Calculated properties

| Formula | Space group | Method | Unit-cell volume (Z = 4) [Å³] |
|---|---|---|---|
| CsK2AgBr4 | Cmcm | r²SCAN+rVV10 | 1144 |